Simulation summary

1. Co5Al4Si in P4/mmm: r2SCAN energy of antiparallel relative to parallel spins with identical cell and atomic positions 5.9 meV per magnetic atom, change in E_AFM − EFM per 1% volume expansion -1.20 meV per magnetic atom, ferromagnetic moment size normalised to that in the antiparallel configuration 0.73, relative volume excess of the ferromagnetic state over the antiparallel spin state -0.35 %